r2SCAN+rVV10 gives La3SbPO (P21/m) an average volume of lanthanum atoms by Bader partitioning of 25.4 Å^3, an average volume of antimony atoms by Bader partitioning of 49.6 Å^3, an average volume of phosphorus atoms by Bader partitioning of 34.8 Å^3 and an average volume of oxygen atoms by Bader partitioning of 14.1 Å^3.
r2SCAN+U+rVV10 predicts that RbMn2Cl5 (Cmcm) (T/K = 300) has a 50% quantile of the κ_L-weighted phonon frequency distribution of 35 cm^-1 and a 90% quantile of the κ_L-weighted phonon frequency distribution of 112 cm^-1.